r2SCAN meta-GGA predicts that Li2SrSiS4 in I-42m has a maximum electromechanical coupling coefficient k_t² of 0.7 %, a maximum longitudinal piezoelectric strain coefficient of 3.5 pC/N, a piezoelectric coefficient e_33 along the direction of its maximum of 0.21 C/m2, a maximum e31,f of 0.45 C/m2, a maximum piezoelectric voltage constant g_33 of 43.9 mV m/N and a highest thin-film figure of merit for energy harvesting (e31,f²/ε) of 2.4 GPa.
r2SCAN meta-GGA gives orthorhombic TiBeO₃ in Amm2 a maximum electromechanical coupling coefficient k_t² of 1.6 %, a maximum longitudinal piezoelectric strain coefficient of 4.0 pC/N, a piezoelectric coefficient e_33 along the direction of its maximum of 0.70 C/m2, a maximum e31,f of 0.54 C/m2, a maximum piezoelectric voltage constant g_33 of 30.7 mV m/N and a highest thin-film figure of merit for energy harvesting (e31,f²/ε) of 4.4 GPa.
r2SCAN+rVV10 predicts that Li2HgSBr2 in Cmc21 has a maximum electromechanical coupling coefficient k_t² of 3.9 %, a maximum longitudinal piezoelectric strain coefficient of 9.1 pC/N, a piezoelectric coefficient e_33 along the direction of its maximum of 0.38 C/m2, a maximum e31,f of 0.20 C/m2, a maximum piezoelectric voltage constant g_33 of 109.5 mV m/N and a highest thin-film figure of merit for energy harvesting (e31,f²/ε) of 0.7 GPa.
r2SCAN meta-GGA predicts that Rb3Nb3O6(BO3)2 in P31m has a maximum electromechanical coupling coefficient k_t² of 45.4 %, a maximum longitudinal piezoelectric strain coefficient of 35.9 pC/N, a piezoelectric coefficient e_33 along the direction of its maximum of 3.31 C/m2, a maximum e31,f of 2.01 C/m2, a maximum piezoelectric voltage constant g_33 of 152.0 mV m/N and a highest thin-film figure of merit for energy harvesting (e31,f²/ε) of 19.0 GPa.
r2SCAN+rVV10 gives tetragonal LiBF₄ in I4̄ a maximum electromechanical coupling coefficient k_t² of 10.8 %, a piezoelectric coefficient e_33 along the direction of its maximum of 0.18 C/m2, a maximum e31,f of 0.25 C/m2, a highest thin-film figure of merit for energy harvesting (e31,f²/ε) of 2.5 GPa, a hydrostatic piezoelectric strain constant of 0.0 pC/N and a highest piezoelectric coupling k² for thickness-shear vibration of 26.0 %.
r2SCAN meta-GGA predicts that orthorhombic AlAc₃S₆ in Cmc2₁ has a maximum electromechanical coupling coefficient k_t² of 0.3 %, a maximum longitudinal piezoelectric strain coefficient of 2.4 pC/N, a piezoelectric coefficient e_33 along the direction of its maximum of 0.17 C/m2, a maximum e31,f of 0.17 C/m2, a maximum piezoelectric voltage constant g_33 of 22.7 mV m/N and a highest thin-film figure of merit for energy harvesting (e31,f²/ε) of 0.3 GPa.